Computed values

Q: What does MACE-MPA-0 (machine-learned potential) give for Hf2MoNi [P4/mmm]?
A: The unit cell volume is 69.44 Å³ and the number of formula units Z is 1.

Q: What does DFT (r2SCAN) give for MnCr4Al [F-43m]?
A: The unit cell volume is 297.4 Å³ and the number of atoms in the cell is 24.